Calculated properties

Hg3AsSe4I (space group No. 186); r²SCAN+rVV10; rms displacement of Hg along c at 298 K 0.230 Å; u_rms of Hg perpendicular to c at 298 K 0.146 Å; rms displacement of As along c at 298 K 0.142 Å; u_rms of As perpendicular to c at 298 K 0.125 Å; rms displacement of Se along c at 298 K 0.155 Å; u_rms of Se perpendicular to c at 298 K 0.127 Å
Lu2WO6 (space group P2/c); r2SCAN; u_rms(Lu) along a at 298 K 0.065 Å; square root of the b-axis mean-square displacement of Lu at 298 K 0.062 Å; rms displacement of Lu along c at 298 K 0.062 Å; u_rms(W) along a at 298 K 0.055 Å; square root of the b-axis mean-square displacement of W at 298 K 0.050 Å; rms displacement of W along c at 298 K 0.052 Å